hafnium silicate (HfSiO4) [I4_1/amd], vacancy–H defect pair (V_{Hf}–H_{i}) by PBE0 (remark: the host may rearrange around v_Hf–H_i(+1)) → complex binding energy for V_{Hf}^{0} + H_{i}^{+1} -> (V_{Hf}–H_{i})^{+1} (isolated defects minus complex) 1.86 eV
InSbSe [Cm], H interstitial defect, in the growth that favours it most by r²SCAN+rVV10 with HSE06 band edges → E_form at the VBM (q = +1) 0.72 eV, E_form at the VBM (q = -1) 2.65 eV